First-principles data

When CsCaCuF6 in Imma is calculated with r2SCAN, the energy of formation is -2.88 eV per atom.
We ran RPA@r2SCAN on Y2ScInN in P4/mmm and found that its energy of formation is -1.15 eV per atom.
When Ca6Zn2In in P-62m is calculated with r2SCAN+rVV10, the energy of formation is -0.24 eV per atom.
We ran r2SCAN+U on MgCrF7 in Imma and found that its energy of formation is -2.79 eV per atom.
When Ir4CoPtNi2 in P-4m2 (superlattice period 2 + 2) is calculated with MS1 (remark: doubtful: it includes the strain energy of another functional's geometry), the energy of formation is 0.03 eV per atom.
When BaAuAlGe2 in I4mm is calculated with r2SCAN, the energy of formation is -0.51 eV per atom.
We ran r2SCAN on ZrAgCu4 in F-43m and found that its energy of formation is -0.16 eV per atom.
We ran r2SCAN+rVV10 on rubidium guanidinate (CH4N3Rb) in Pnma and found that its energy of formation is -0.40 eV per atom.